Simulation summary

r²SCAN+U+rVV10 run on RbCaFe2I8 (P1) finished: energy above hull = 79 meV/atom, density = 4.23 g/cm³, formation energy with spin-orbit coupling = -0.884 eV/atom
r²SCAN+U run on MgCo4O8 (R3m) finished: energy above hull = 132 meV/atom, density = 4.84 g/cm³
r²SCAN run on Rb4ZnH6 (Cm) finished: energy above hull = 55 meV/atom, cohesive energy = 1.93 eV/atom, density = 2.74 g/cm³
r²SCAN+rVV10 run on C4H10BN3 (P21/c) finished: energy above hull = 319 meV/atom, cohesive energy = 4.23 eV/atom, density = 1.22 g/cm³
r²SCAN+rVV10 run on Rb2LiAlAs2 (Ibam) finished: energy above hull = 0.0 meV/atom, cohesive energy = 2.97 eV/atom, density = 3.73 g/cm³
r²SCAN run on Na3AlO3 (P21/c) finished: energy above hull = 25 meV/atom, cohesive energy = 4.40 eV/atom, density = 2.63 g/cm³
r²SCAN+U+rVV10 run on Na3MnIn3Br8 (R-3m) finished: energy above hull = 50 meV/atom, density = 3.93 g/cm³
r²SCAN+rVV10 run on RbTl2CuO2 (Pnnm) finished: energy above hull = 40 meV/atom, cohesive energy = 3.40 eV/atom, density = 7.02 g/cm³, formation energy with spin-orbit coupling = -0.805 eV/atom
r²SCAN run on BaAl4As2O12 (I4/m) finished: energy above hull = 0.0 meV/atom, cohesive energy = 5.64 eV/atom, density = 4.95 g/cm³
r²SCAN+rVV10 run on Pb2MgSnS5 (Cmc21) finished: energy above hull = 49 meV/atom, cohesive energy = 3.80 eV/atom, density = 5.56 g/cm³, formation energy with spin-orbit coupling = -0.757 eV/atom
r²SCAN run on RbHo2Cu3S5 (Cmcm) (remark: 4f levels left out) finished: energy above hull = 0.0 meV/atom, density = 5.70 g/cm³
r²SCAN run on benitoite-type BaSi4O9 finished: energy above hull = 9 meV/atom, cohesive energy = 6.41 eV/atom, density = 3.80 g/cm³
r²SCAN+U run on CsMnPuF6 (P312) finished: energy above hull = 129 meV/atom, density = 4.59 g/cm³
r²SCAN+U+rVV10 run on CdI2-type manganese(II) iodide finished: energy above hull = 0.0 meV/atom, density = 5.04 g/cm³, formation energy with spin-orbit coupling = -0.831 eV/atom [experiment: density 5 g/cm³, formation enthalpy -59.3 kcal/mol (298 K)]
r²SCAN run on Am(CO3)F (P-62m) finished: energy above hull = 0.0 meV/atom, cohesive energy = 5.83 eV/atom, density = 7.54 g/cm³, formation energy with spin-orbit coupling = -2.634 eV/atom
r²SCAN run on paraelectric hexagonal YGaO3 finished: energy above hull = 56 meV/atom, cohesive energy = 6.07 eV/atom, density = 5.55 g/cm³
r²SCAN run on Ba2SrZn (P4mm) finished: energy above hull = 20 meV/atom, cohesive energy = 1.93 eV/atom, density = 3.79 g/cm³
r²SCAN+rVV10 run on RbAcSnS4 (P21/m) finished: energy above hull = 14 meV/atom, cohesive energy = 4.44 eV/atom, density = 4.43 g/cm³, formation energy with spin-orbit coupling = -1.511 eV/atom
r²SCAN+rVV10 run on Ba3GaAs3 (Pnma) finished: energy above hull = 42 meV/atom, cohesive energy = 3.90 eV/atom, density = 5.26 g/cm³ [experiment: Ba3GaAs3 (orthorhombic): density 5.17 g/cm³ (200 K, calculated from X-ray cell)]
r²SCAN+rVV10 run on TlGaBr4 (P21/c) finished: energy above hull = 0.0 meV/atom, cohesive energy = 2.88 eV/atom, density = 5.04 g/cm³, formation energy with spin-orbit coupling = -0.963 eV/atom
r²SCAN+rVV10 run on RbInGe2Br8 (P-1) finished: energy above hull = 76 meV/atom, cohesive energy = 2.85 eV/atom, density = 4.07 g/cm³
r²SCAN run on Ti4Sn(PO4)6 (R-3) finished: energy above hull = 0.0 meV/atom, cohesive energy = 5.85 eV/atom, density = 3.21 g/cm³, formation energy with spin-orbit coupling = -2.692 eV/atom
r²SCAN run on Fr2KLaF6 (Fm-3m) finished: energy above hull = 15 meV/atom, density = 5.27 g/cm³, formation energy with spin-orbit coupling = -3.504 eV/atom
r²SCAN run on 2H delafossite AuAlO2 finished: energy above hull = 15 meV/atom, cohesive energy = 5.26 eV/atom, density = 9.55 g/cm³, formation energy with spin-orbit coupling = -2.082 eV/atom
r²SCAN run on KNaF2 (R-3m) finished: energy above hull = 38 meV/atom, cohesive energy = 3.82 eV/atom, density = 2.73 g/cm³
r²SCAN+rVV10 run on RbLiMgSe2 (C2/m) finished: energy above hull = 13 meV/atom, cohesive energy = 3.42 eV/atom, density = 3.47 g/cm³
r²SCAN+rVV10 run on HgInSCl (R3m) finished: energy above hull = 77 meV/atom, cohesive energy = 2.68 eV/atom, density = 5.89 g/cm³, formation energy with spin-orbit coupling = -0.713 eV/atom
r²SCAN+rVV10 run on Cs2InAs (Amm2) finished: energy above hull = 85 meV/atom, cohesive energy = 2.29 eV/atom, density = 4.43 g/cm³
r²SCAN+U run on CaCuMgF6 (C2/c) finished: energy above hull = 46 meV/atom, density = 3.52 g/cm³
r²SCAN run on Ra3In2O5Br2 (I4/mmm) finished: energy above hull = 1 meV/atom, cohesive energy = 4.50 eV/atom, density = 7.57 g/cm³, formation energy with spin-orbit coupling = -2.323 eV/atom
r²SCAN+U run on manganese gallate (MnGa2O4) (Fd-3m) finished: energy above hull = 0.0 meV/atom, density = 5.68 g/cm³
r²SCAN run on Cs2RbGa9 (I-4m2) finished: energy above hull = 0.0 meV/atom, cohesive energy = 2.53 eV/atom, density = 5.30 g/cm³